DFT results

- ordered Mg$_{0.4}$Zn$_{0.6}$O (R3m): DFT (PBEsol) unit-cell volume (hexagonal axes, 30 atoms) 355.7 Å³, volume per atom 11.86 Å³
- rock-salt ScSb: DFT (PBEsol) unit-cell volume 196.0 Å³, number of formula units Z 4
- AuMgCe (P-62m): r2SCAN meta-GGA unit-cell volume (9 atoms) 221.2 Å³
- L12 Ni$_{3}$V: DFT (PBEsol) unit-cell volume (4 atoms) 43.42 Å³, volume per atom 10.85 Å³
- Co2GaGe (Fm-3m): MACE-MPA-0 (machine-learned potential) unit-cell volume 190.7 Å³, number of atoms in the cell 16
- P$_{2}$N$_{7}$H$_{12}$Cl (P-1): r²SCAN+rVV10 unit-cell volume 405.7 Å³, number of atoms in the cell 44
- BiInScO$_{2}$ (I4mm): HSE06 hybrid DFT unit-cell volume 183.2 Å³, number of atoms in the cell 10, volume per atom 18.32 Å³
- Cd3ZnTe4 (Cm): MACE-MPA-0 (machine-learned potential) unit-cell volume 559.5 Å³, number of atoms in the cell 16
- MoSrRa$_{2}$O$_{6}$ (P6$_{3}$mc): r2SCAN meta-GGA unit-cell volume 356.0 Å³, number of atoms in the cell 20
- AlFr$_{3}$Cl$_{6}$ (P2$_{1}$/c): r²SCAN+rVV10 unit-cell volume 686.0 Å³, number of atoms in the cell 20, volume per atom 34.30 Å³
- Cu$_{2}$Pt$_{2}$Co$_{3}$ (C2/m): EAM (force field) unit-cell volume 168.5 Å³, number of atoms in the cell 14, volume per atom 12.04 Å³
- Co$_{8}$YLaB$_{2}$ (P6/mmm): r2SCAN meta-GGA unit-cell volume (12 atoms) 151.0 Å³